Calculated properties

DFT-r2SCAN predicts that CuZn₃C₂ [P3m1] has a cell volume V (Z = 1) of 78.48 Å³ and a volume per atom of 13.08 Å³.
DFT-r2SCAN predicts that KCu2F5 [Cmmm] has a unit-cell volume (16 atoms) of 204.3 Å³ and a volume per atom of 12.77 Å³.
PET-MAD-S 1.6 (machine-learned potential) predicts that CsKScInCl₆ [R3] has a cell volume V (hexagonal axes, Z = 3) of 959.1 Å³.
PBE+D3(BJ) predicts that Bi₃SbTe₆ [Pm] has a conventional cell volume (10 atoms) of 331.3 Å³ and a volume per atom of 33.13 Å³.
r²SCAN+D4 predicts that ZnC₂O₄Cl₂ [P-1] has a unit-cell volume (Z = 2) of 334.6 Å³.
DFT-PBEsol predicts that L12 TiNi₃ [Pm-3m] has a unit cell volume of 45.07 Å³, a number of atoms in the cell of 4 and a volume per atom of 11.27 Å³.
DFT-HSE06 gives GaAl₃P₄ [P-43m] a conventional cell volume of 164.0 Å³ and a number of atoms in the cell of 8.
DFT-PBEsol predicts that RuCuAl [P-3m1] has a unit cell volume (6 atoms) of 76.40 Å³.
optB86b-vdW gives antifluorite dirubidium oxide [Fm-3m] a cell volume (Z = 4) of 305.3 Å³.
r²SCAN+rVV10 gives MnPtSe4 [C2/m] a volume of the unit cell of 254.9 Å³ and a number of atoms in the cell of 12.
DFT-PBEsol predicts that Rb₂KTcO₄ [I-4] has a unit cell volume (Z = 2) of 318.2 Å³.
DFT (LDA) predicts that In₂AsSb [P3m1] has a volume of the conventional unit cell of 120.4 Å³ and a number of atoms in the cell of 4.